Cs₃NiO₂(O₂)₂ (space group C2/c) was studied in r²SCAN+U, where its density equals 3.99 g/cm³.
Within WC, CdSnS₂ (space group P6̄m2) is found to have a density of states within about 0.2 eV of the Fermi level of 0.115 states/eV per atom.
Within GGA-PBEsol, HfTi2N3 (space group I4/mmm) is found to have a resistivity at 300 K of 24.1 μΩ cm.
Within PBEsol+SOC, rutile SnO2 (space group P42/mnm) (-0.5% biaxial strain in the (001) plane) is found to have an electron effective mass of 0.18 m_e. Experimentally, unstrained SnO2 (P42/mnm) has an electron mass of 0.3 m_e (density-of-states).